TiWRh6 (space group P4/mmm) | DFT (r2SCAN) | ε″ (interband, 0.5 eV): 23 | ε″ (interband, 0.75 eV): 28 | ε″ (interband, 1 eV): 49 | ε″ (interband, 1.25 eV): 45 | ε″ (interband, 1.5 eV): 56 | ε″ (interband, 2 eV): 51
Rb₂HgPtBr₆ (space group Fm-3m, cubic) | r²SCAN+rVV10 | ε″ (interband, 3 eV): 1.9 | ε″ (interband, 5 eV): 1.3